{"formula": "Sc4GePSe2", "sg": "P2/m", "xc": "r²SCAN", "average interband contribution to Im(ε) in the 800–2500 nm range": 5.1}
{"formula": "PrNiSi₂", "sg": "#63", "xc": "r²SCAN", "average interband contribution to Im(ε) in the 800–2500 nm range": 19}
{"formula": "ScPtIn", "sg": "#189", "xc": "r²SCAN", "average interband contribution to Im(ε) in the 800–2500 nm range": 22}
{"formula": "Y₂Cu₂Ag", "sg": "#127", "xc": "r²SCAN", "average interband contribution to Im(ε) in the 800–2500 nm range": 36}
{"formula": "Zr₂AgAl", "sg": "#139", "xc": "r²SCAN", "average interband contribution to Im(ε) in the 800–2500 nm range": 31}
{"formula": "PtAg", "sg": "Pmmn", "xc": "r²SCAN", "average interband contribution to Im(ε) in the 800–2500 nm range": 24}
{"formula": "La₂NbRh₄As₃", "sg": "#115", "xc": "r²SCAN", "average interband contribution to Im(ε) in the 800–2500 nm range": 23}
{"formula": "TiNbSe4", "sg": "P2/m", "xc": "r²SCAN+rVV10", "average interband contribution to Im(ε) in the 800–2500 nm range": 14}
{"formula": "MnRuAs", "sg": "#189", "xc": "r²SCAN", "average interband contribution to Im(ε) in the 800–2500 nm range": 22}
{"formula": "VMoNiIr", "sg": "Pmmm", "xc": "r²SCAN", "average interband contribution to Im(ε) in the 800–2500 nm range": 51}
{"formula": "Zr₃NiRhIrAl₃", "sg": "#174", "xc": "r²SCAN", "average interband contribution to Im(ε) in the 800–2500 nm range": 32}
{"formula": "LaRh3SnB", "sg": "Cmcm", "xc": "r²SCAN", "average interband contribution to Im(ε) in the 800–2500 nm range": 29}
{"formula": "Ca3Zn4Sn4", "sg": "Immm", "xc": "r²SCAN", "average interband contribution to Im(ε) in the 800–2500 nm range": 22}
{"formula": "V₂MoCr₂", "sg": "#166", "xc": "r²SCAN", "average interband contribution to Im(ε) in the 800–2500 nm range": 49}
{"formula": "Ni₃PdGe₄", "sg": "#6", "xc": "r²SCAN", "average interband contribution to Im(ε) in the 800–2500 nm range": 26}
{"formula": "Sr2Pd5Au12", "sg": "R-3m", "xc": "r²SCAN", "average interband contribution to Im(ε) in the 800–2500 nm range": 26}
{"formula": "La₂Pd₅Sn₂", "sg": "#123", "xc": "r²SCAN", "average interband contribution to Im(ε) in the 800–2500 nm range": 24}
{"formula": "CaZrPt₂As₂", "sg": "#194", "xc": "r²SCAN", "average interband contribution to Im(ε) in the 800–2500 nm range": 19}
{"formula": "Y₅Al₂Bi", "sg": "#140", "xc": "r²SCAN", "average interband contribution to Im(ε) in the 800–2500 nm range": 29}
{"formula": "BaRu4Si4", "sg": "P42/n", "xc": "r²SCAN", "average interband contribution to Im(ε) in the 800–2500 nm range": 15}
{"formula": "Ba₃Co₄Si₁₆", "sg": "#139", "xc": "r²SCAN", "average interband contribution to Im(ε) in the 800–2500 nm range": 47}
{"formula": "Rh₃AuGa₂", "sg": "#123", "xc": "r²SCAN", "average interband contribution to Im(ε) in the 800–2500 nm range": 28}
{"formula": "Ag₆ZnIn₂", "sg": "#136", "xc": "r²SCAN", "average interband contribution to Im(ε) in the 800–2500 nm range": 22}
{"formula": "Sc₄GeAsSe₂", "sg": "#10", "xc": "r²SCAN", "average interband contribution to Im(ε) in the 800–2500 nm range": 4.7}
{"formula": "Zr₂Ir₃Si", "sg": "#166", "xc": "r²SCAN", "average interband contribution to Im(ε) in the 800–2500 nm range": 41}
{"formula": "BaLaRh₂In₄", "sg": "#38", "xc": "r²SCAN", "average interband contribution to Im(ε) in the 800–2500 nm range": 26}
{"formula": "Ag5Au", "sg": "P-62m", "xc": "r²SCAN", "average interband contribution to Im(ε) in the 800–2500 nm range": 12}
{"formula": "Sr₇Sb₃N₂", "sg": "#139", "xc": "r²SCAN+rVV10", "average interband contribution to Im(ε) in the 800–2500 nm range": 4.1}
{"formula": "Y3Cu2Ga", "sg": "P-3m1", "xc": "r²SCAN", "average interband contribution to Im(ε) in the 800–2500 nm range": 29}
{"formula": "PtRhSe₄", "sg": "#12", "xc": "r²SCAN+rVV10", "average interband contribution to Im(ε) in the 800–2500 nm range": 21}
{"formula": "Sr₂Au₃AlSn₄", "sg": "#115", "xc": "r²SCAN", "average interband contribution to Im(ε) in the 800–2500 nm range": 19}
{"formula": "Pt₅Ga", "sg": "#65", "xc": "r²SCAN", "average interband contribution to Im(ε) in the 800–2500 nm range": 55}